Computed values

## Rb5Ge2H4 (space group #2)
r2SCAN results
width of the transparency window above the lowest plasmon: 1.92 eV
energy width of the hyperbolic regime: 0.17 eV
chroma C*: 3
CIE L*: 28
a*: -2
b*: -1

## CePtCl6 (space group #12)
r²SCAN+rVV10 results
Bader volume averaged over Ce sites: 18.1 Å^3
Bader volume averaged over Pt sites: 19.8 Å^3
Bader volume averaged over Cl sites: 29.8 Å^3

## CuHgMn2O6 (space group #12)
HSE06 results
remark: without scattering by spins
κph(300 K) along a from HSE06 Boltzmann transport calculations: 17.28 W/(m K)
lattice thermal conductivity along the b axis at 300 K from the Boltzmann transport equation with HSE06: 47.47 W/(m K)
κL,c (300 K, BTE, HSE06): 9.27 W/(m K)
average isotopically pure lattice thermal conductivity at 300 K (BTE, HSE06): 26.76 W/(m K)
largest eigenvalue of the κl tensor at 300 K (HSE06 + BTE): 47.47 W/(m K)

## CrHfAs2 (space group P-3m1)
r²SCAN+rVV10 results
net magnetic moment μ: 0.00 Bohr magnetons per atom

## BaVN3 (space group #11)
r2SCAN results
V quadrupolar coupling magnitude: 1.14 MHz
highest V NQR frequency: 0.236 MHz

## Ag3Zn7 (space group C2/m)
r2SCAN results
Bader volume averaged over Ag sites: 17.6 Å^3
Bader volume averaged over Zn sites: 13.8 Å^3

## NdIrGe (space group #62)
r2SCAN results
wavelength of the dip in reflectivity: 540 nm
reflectance at the dip: 43 %

## Cu3S2 (space group #113)
HSE06 results
largest absolute integrated magnetization in any Cu atomic sphere: 0.21 μ_B
largest absolute integrated magnetization in any S atomic sphere: 0.18 μ_B

## Ti2Ni4CdGa (space group #123), in the Ti2Ni4InGa lattice
PBEsol results
remark: without LO-TO splitting
highest Γ-point phonon frequency: 262 1/cm

## InGaZnO4 (space group #10), substitutional Al on the Ga site next to a Zn-on-Ga antisite defect, modeled as an ordered alloy
PBE0 results
(-1/0) defect level above the top of the valence band: 1.08 eV

## Mg3Ga5 (space group #63)
r2SCAN results
bulk modulus: 56 GPa

## CaPt2GaSn (space group #129)
r2SCAN results
real dielectric function ε1(633 nm): -11
imaginary dielectric function ε2(633 nm): 9.7

## HfN(100)/CaMg2N2(0001) junction
r²SCAN+rVV10 results
remark: this method failed a lab check: work of separation
W_sep: 1.34 J/m²

## Mg2ZrSnN4 (space group #10)
PBEsol results
electron effective mass: 0.47 m0

## alpha-Sr2GeN2
r2SCAN results
net magnetic moment μ: 0.00 Bohr magnetons per atom

## KVO3 (space group #11)
r2SCAN results
electron effective mass: 7.80 m0

## TmFe6Sn6 (space group P6/mmm)
r2SCAN results
absorption cross section per particle volume (C_abs/V) for a small sphere immersed in water, 400 to 700 nm: 11 μm²/μm³
absorption cross section per particle volume (C_abs/V) for a small sphere immersed in water, 700 to 1350 nm: 4.3 μm²/μm³

## ZnS (space group #216), Ga_i migration, zinc-blende, 1+ charge state
HSE06 results
migration barrier for 3D percolation: 0.34 eV

## Cs4TaV3N8 (space group #115)
MACE-MPA-0 (machine-learned potential) results
arithmetic mean of the Voigt and Reuss shear moduli: 30.66 GPa
E_Hill: 83.96 GPa
Poisson's ratio (Voigt–Reuss–Hill average): 0.369
polycrystalline longitudinal elastic wave velocity vl: 5.304 km/s
speed of sound (shear waves, polycrystal): 2.416 km/s
ΘD (elastic): 302.2 K

## NaCaAt3 (space group P63/mmc)
PBEsol results
lowest ω_opt(Γ) (< 0 if imaginary): -77.96 1/cm
⟨ε∞⟩: 4.221
n∞ (orientational average): 2.054
birefringence (ne − no): -0.043

## HfPdGeSi (space group #31)
r2SCAN results
N(E) within ~0.2 eV of EF: 0.356 states/eV per atom
arithmetic mean of the Voigt and Reuss shear moduli: 45.73 GPa
E_Hill: 122.8 GPa
Poisson's ratio (Voigt–Reuss–Hill average): 0.343
polycrystalline longitudinal elastic wave velocity vl: 4.556 km/s
speed of sound (shear waves, polycrystal): 2.226 km/s

## Tl3TbAc2Te6 (space group #12)
HSE06 results
remark: 4f levels left out
calculated energy band gap: 1.45 eV

## Fe2Rh (space group #123)
r2SCAN results
per-atom electron population of the occupied Fe(3d) states: 6.6
occupied Fe 3d band centre relative to EF: -3.19 eV
per-atom electron population of the occupied Rh(4d) states: 8.4
occupied Rh 4d band centre relative to EF: -3.18 eV

## amorphous Sb13Se48Te39
r²SCAN+rVV10 results
remark: a learned potential made the glass; this method failed its lab check; its conductivities tend to be low
κAF at 300 K: 0.151 W/(m K)
thermal diffusivity coefficient at 300 K: 0.122 mm²/s

## Fe3NiN4 (space group #215)
rSCAN results
N(E) within ~0.2 eV of EF: 0.590 states/eV per atom

## YMnZn11 (space group #12)
r2SCAN results
largest magnetic moment from the spin density integrated over an atomic sphere: 3.61 μ_B

## FeRhAl2 (space group P4/mmm), (111) surface
r2SCAN results
surface energy per unit area: 2.09 J/m²

## TbIrGe (space group #62)
r2SCAN results
unscreened intraband plasma energy: 2.87 eV
smallest principal Drude plasma energy ħω_p: 2.41 eV
lowest plasmon energy: 17.26 eV
fraction of incident sunlight absorbed by an opaque specimen: 52 %
T_vis of a 10 nm film: 31 %
width of the hyperbolic frequency range: 0.00 eV

## diamond cubic Si, substitutional B next to the Fe interstitial
r2SCAN results
binding energy of the complex (B_Si[-1] + Fe_i[+1] → (B_Si–Fe_i)[0], isolated defects minus complex): 0.70 eV

## Ag2CuPTe4 (space group I-4)
r²SCAN+rVV10 results
remark: may be too low, without LO-TO splitting
upper limit of the phonon spectrum: 315 1/cm

## MoNi2Cu (space group #139)
r2SCAN results
largest local moment: 0.39 μ_B
saturation magnetic polarisation Js: 0.28 T
modulus of the electron spin polarization P(EF): 27 %
energy of the lowest non-ferromagnetic order relative to the ferromagnetic state: 16 meV per magnetic atom

## R-3 CaSnF6(01-12) on F-43m GaP(110)
r²SCAN+rVV10 results
W_sep: 0.53 J/m²
minimum distance across the interface d_min: 2.07 angstrom
dipole potential step across the interface: 0.10 eV